First-principles data

the silver tin fluoride Ag2SnF6 (P4_2/mnm, tetragonal) was studied in HSE06, where its calculated lowest direct bandgap equals 3.31 eV, its calculated electronic band gap Eg with SOC included equals 3.17 eV and its calculated lowest direct bandgap including spin-orbit interaction equals 3.23 eV.

8H hexagonal perovskite LiBa4Ta3O12 was studied in r²SCAN+rVV10, corrected for spin-orbit coupling, where its calculated lowest direct bandgap equals 3.61 eV.

Within HSE06, C4O2S4 (P2_1/c, monoclinic) is found to have a calculated lowest direct bandgap of 3.46 eV.

the cesium potassium mercury fluoride Cs3K2HgF9 (P-3m1, trigonal) was studied in r²SCAN, where its calculated lowest direct bandgap equals 0.26 eV and its calculated electronic band gap Eg with SOC included equals 0.22 eV.

Within HSE06, Sr2NH (R-3m, rhombohedral) is found to have a calculated lowest direct bandgap of 2.72 eV and a calculated electronic band gap Eg with SOC included of 2.72 eV.

Within HSE06, the francium silver gallium fluoride Fr2AgGa3F12 (R-3m, rhombohedral) is found to have a calculated lowest direct bandgap of 4.69 eV, a calculated electronic band gap Eg with SOC included of 4.59 eV and a calculated lowest direct bandgap including spin-orbit interaction of 4.59 eV.

Within HSE06, CsCe(BO3)(CN2) (P-1, triclinic) is found to have a calculated lowest direct bandgap of 2.44 eV.

CrAsS4 (C2/m, monoclinic) was studied in r²SCAN+rVV10, where its calculated lowest direct bandgap equals 0.30 eV.